Calculated properties

[r²SCAN] CNiSn [F-43m, no. 216]: unit-cell volume = 168.8 Å³, number of formula units Z = 4
[r²SCAN] Li₃Ni₂O₆Rh [C2/m, no. 12]: unit cell volume (Z = 2) = 209.8 Å³
[r²SCAN] K2Hg2MnS4 [C2/c]: unit-cell volume (Z = 4) = 925.6 Å³
[r²SCAN] ZnPbTe2 [P-4m2]: volume of the conventional unit cell (4 atoms) = 148.2 Å³
[HSE06] CoGe₃Y₂ [Cm, no. 8]: conventional cell volume = 227.2 Å³, number of formula units Z = 2
[SevenNet-l3i5 (machine-learned potential)] In4AlSb5 [R3m]: volume of the conventional unit cell (hexagonal axes) = 1058 Å³, number of formula units Z = 3
[r²SCAN] Fe2NiB2 [P2/m]: conventional cell volume = 44.06 Å³, number of atoms in the cell = 5
[r²SCAN] InLi₂Mg₂ [R-3m, no. 166]: cell volume (hexagonal axes) = 587.1 Å³, number of atoms in the cell = 30, volume per atom = 19.57 Å³
[r²SCAN] Mo₄Nb₅Ta₂ [C2/m, no. 12]: unit cell volume = 374.4 Å³, number of atoms in the cell = 22
[PBE+U] Gd₂Ho₃Mn₁₅ [R-3m, no. 166]: unit-cell volume (hexagonal axes) = 1043 Å³, number of atoms in the cell = 60, volume per atom = 17.39 Å³
[HSE06] strontium peroxide [Immm, no. 71]: conventional cell volume (Z = 2) = 91.35 Å³
[r²SCAN] magnesium cyanamide [R-3m, no. 166]: unit cell volume (hexagonal axes, 12 atoms) = 130.3 Å³
[r2SCAN+rVV10] AgCl₃Hg [R3c, no. 161]: unit cell volume (hexagonal axes, 30 atoms) = 720.3 Å³
[r2SCAN+rVV10] AtCl₂Cs [R-3m, no. 166]: conventional cell volume (hexagonal axes, 12 atoms) = 425.4 Å³
[HSE06] Mg2V3O8 [P63mc]: volume of the unit cell (Z = 2) = 273.0 Å³
[LDA] AlAs₄In₄P [Imm2, no. 44]: volume of the unit cell = 518.1 Å³, number of atoms in the cell = 20
[r²SCAN] BaPbTiNbO6 [I4/mmm]: unit cell volume = 523.1 Å³, number of atoms in the cell = 40, volume per atom = 13.08 Å³
[PBE] LaLuO₈Ta₂ [C2, no. 5]: unit cell volume (24 atoms) = 312.3 Å³
[PET-OMAD-S (machine-learned potential)] titanium trialuminide [P4/mmm, no. 123]: unit-cell volume = 64.19 Å³, number of atoms in the cell = 4
[r2SCAN+rVV10] InNZr₂ [R-3m, no. 166]: cell volume (hexagonal axes) = 207.8 Å³, number of atoms in the cell = 12
[r2SCAN+D3(BJ)] MoS₄Ta [P1, no. 1]: cell volume (6 atoms) = 111.1 Å³
[r2SCAN+U] Ca₈Fe₈La₈Mn₇O₄₈Zr [P1, no. 1]: cell volume V = 919.2 Å³, number of formula units Z = 1, volume per atom = 11.49 Å³
[r2SCAN+rVV10] HgAlSi5As3 [P1]: unit cell volume = 219.7 Å³, number of formula units Z = 1
[r²SCAN] AcInLiPt₂ [I-4m2, no. 119]: unit-cell volume = 217.2 Å³, number of formula units Z = 2
[r²SCAN] Br₂Cl₆CsGe₂Rb₃ [Amm2, no. 38]: volume of the conventional unit cell (28 atoms) = 936.5 Å³
[LDA] Ag₄La₂PbZn [R-3m, no. 166]: conventional cell volume (hexagonal axes) = 515.9 Å³, number of formula units Z = 3, volume per atom = 21.49 Å³
[r²SCAN] CrCuMn₂ [Fm-3m, no. 225]: unit cell volume = 215.0 Å³, number of atoms in the cell = 16, volume per atom = 13.43 Å³
[SevenNet-l3i5 (machine-learned potential)] CdGa2Te2Se2 [C2]: unit cell volume = 428.1 Å³, number of atoms in the cell = 14
[MACE-MPA-0 (machine-learned potential)] HfO₈Ti₂Zr [P1, no. 1]: conventional cell volume = 134.6 Å³, number of atoms in the cell = 12
[r2SCAN+rVV10] F₅GeSb [P1, no. 1]: volume of the unit cell (Z = 2) = 211.0 Å³
[MACE-MPA-0 (machine-learned potential)] Mg2ZnHgSeTe3 [Aem2]: volume of the unit cell = 1031 Å³, number of formula units Z = 4, volume per atom = 32.22 Å³
[PBEsol] Hg₂Pb₃S₃Te₂ [R3m, no. 160]: unit cell volume (hexagonal axes, 30 atoms) = 785.5 Å³